First-principles data

r²SCAN+U run on Li3Cr3V4O10 [No. 12] finished: total spin moment = 3.0 μB/formula unit
WC run on Co3Pt2 [No. 164] (remark: another spin order may be lower) finished: total spin moment = 5.42 μB/formula unit